CsCaYF6 (Imma, #74) by r2SCAN shifted to the HSE06 gap => direct optical absorption onset E_onset at 1 μm⁻¹ 8.18 eV, computed blueshift of the absorption onset from the bandgap 0.21 eV, direct optical absorption onset E_onset at 10 μm⁻¹ 9.57 eV, direct absorption coefficient at 589 nm 0.00 per μm, photovoltaic efficiency limit of a 0.5 μm film from direct optical transitions 0.0 %
Sr11InSb9 (Iba2) by r2SCAN+rVV10 => electron effective mass along b 0.96 mₑ, me* along c 1.7 mₑ, electron mass parallel to the a-axis 5.0 mₑ
MoSeS (P-6m2, #187), F_Se center by HSE06 (remark: further charges may be stable) => charge-state transition level (+1/0) referenced to the VBM 0.90 eV, charge-state transition level (+1/0) under the CBM 0.09 eV
BaCrF6 (C2/m, #12) by HSE06 => computed band gap 3.08 eV